orthorhombic Sr5Au6 in No. 65; r2SCAN; electronic density of states at the Fermi level N(EF) 0.41 per eV per atom
orthorhombic Cr2GeN in No. 63; r2SCAN; electronic density of states at the Fermi level N(EF) 0.69 per eV per atom
monoclinic Y2MoCrC3 in No. 8; r2SCAN; electronic density of states at the Fermi level N(EF) 0.41 per eV per atom
orthorhombic Cr5Rh6Al in No. 71; r2SCAN; electronic density of states at the Fermi level N(EF) 0.80 per eV per atom
hexagonal Zr9Mo4Ni in No. 194; r2SCAN; electronic density of states at the Fermi level N(EF) 0.91 per eV per atom
BaRhO3 in R-3m; r2SCAN; electronic density of states at the Fermi level N(EF) 0.26 per eV per atom
hexagonal Mg2Co3P in No. 194; r2SCAN; electronic density of states at the Fermi level N(EF) 0.37 per eV per atom
orthorhombic ordered ZnGa1.5Al0.5 in No. 65; r2SCAN; electronic density of states at the Fermi level N(EF) 0.39 per eV per atom